Compound	Space group	Functional	Remark	Result
Hf3C2O	No. 164	HSE06	-	volume of the conventional unit cell (Z = 1) 74.20 Å³
PtZrSnSe6	No. 162	r2SCAN+rVV10	-	volume of the conventional unit cell 447.1 Å³; number of atoms in the cell 18; volume per atom 24.84 Å³
Ba2CaLa3Ge3Sn3	No. 5	r²SCAN	-	volume of the conventional unit cell (24 atoms) 753.9 Å³
Al2SeS	No. 8	PET-OMat-S+D3(BJ) (machine-learned potential)	-	volume of the conventional unit cell (8 atoms) 187.3 Å³
Sr3Al2S6	I4/mmm	PBEsol	-	volume of the conventional unit cell 499.4 Å³; number of formula units Z 2; volume per atom 22.70 Å³
PtSi	P213	PET-OMat-S (machine-learned potential)	-	volume of the conventional unit cell 122.9 Å³; number of atoms in the cell 8
RbTh2Se6	No. 71	r2SCAN+rVV10	-	volume of the conventional unit cell 529.4 Å³; number of formula units Z 2; volume per atom 29.41 Å³
MgCdTe2	No. 115	PBE+D3(BJ)	-	volume of the conventional unit cell 137.5 Å³; number of formula units Z 1
PtNiAl3	No. 156	PBEsol	-	volume of the conventional unit cell 73.70 Å³; number of atoms in the cell 5
La2CoAlO6	No. 123	PBE	-	volume of the conventional unit cell 111.4 Å³; number of atoms in the cell 10
Na2MoWIn4F12	No. 139	r²SCAN	doubtful: the cells may be in different spin or electronic states, so their differences needn't come from the stated change	volume of the conventional unit cell 634.7 Å³; number of atoms in the cell 40
V7Cu	No. 139	PBEsol	-	volume of the conventional unit cell 204.3 Å³; number of formula units Z 2
CdPb4Se5	No. 139	r²SCAN	-	volume of the conventional unit cell 568.4 Å³; number of formula units Z 2
IrBe2Al	No. 225	r²SCAN	-	volume of the conventional unit cell (16 atoms) 175.2 Å³; volume per atom 10.95 Å³
Zn2Ga2S5	P63/mmc	rev-vdW-DF2	-	volume of the conventional unit cell (Z = 2) 352.7 Å³
LiCuTa2S4	No. 166	r²SCAN	-	volume of the conventional unit cell (hexagonal axes) 401.0 Å³; number of formula units Z 3; volume per atom 16.71 Å³
TaIrGe	No. 62	PET-OMat-S (machine-learned potential)	-	volume of the conventional unit cell (12 atoms) 189.3 Å³
Ta4Co	No. 87	PBEsol	doubtful: it relaxed to a cell whose proportions differ from the given one's by over 8%	volume of the conventional unit cell 161.8 Å³; number of atoms in the cell 10
hexagonal gallium telluride	No. 194	r2SCAN+rVV10	-	volume of the conventional unit cell (8 atoms) 243.4 Å³; volume per atom 30.43 Å³
AgScBr4	No. 166	PBE+D3(BJ)	-	volume of the conventional unit cell (hexagonal axes, 18 atoms) 459.9 Å³
alpha-quartz silica	-	rev-vdW-DF2	-	volume of the conventional unit cell 111.2 Å³; number of formula units Z 3; volume per atom 12.36 Å³
Y3SnGe3	Cmcm	r²SCAN	-	volume of the conventional unit cell (Z = 4) 647.7 Å³; volume per atom 23.13 Å³
Ir3AgCu2	No. 156	PBEsol	-	volume of the conventional unit cell 82.31 Å³; number of atoms in the cell 6
Mg3CdSnSiO8	No. 160	r²SCAN	-	volume of the conventional unit cell (hexagonal axes, 42 atoms) 464.4 Å³; volume per atom 11.06 Å³
Zr4C2NO	No. 65	HSE06	-	volume of the conventional unit cell 198.0 Å³; number of formula units Z 2; volume per atom 12.38 Å³
CaCdSi	No. 194	r²SCAN	-	volume of the conventional unit cell (Z = 2) 140.5 Å³
ZnCuF4	No. 140	PBE	-	volume of the conventional unit cell (Z = 4) 268.7 Å³; volume per atom 11.20 Å³
MnCoGe	Pnma	PET-OMat-S (machine-learned potential)	-	volume of the conventional unit cell 155.2 Å³; number of formula units Z 4; volume per atom 12.93 Å³
CrB-type strontium monogermanide	No. 63	r2SCAN+rVV10	-	volume of the conventional unit cell (8 atoms) 227.1 Å³
MgZnO2	No. 160	PET-OMat-S+D3(BJ) (machine-learned potential)	-	volume of the conventional unit cell (hexagonal axes) 144.2 Å³; number of formula units Z 3
NbRu2Ti	No. 225	PBEsol	-	volume of the conventional unit cell 237.2 Å³; number of formula units Z 4
Mg2InSbO6	R3	PET-OMat-S (machine-learned potential)	-	volume of the conventional unit cell (hexagonal axes) 349.4 Å³; number of atoms in the cell 30; volume per atom 11.65 Å³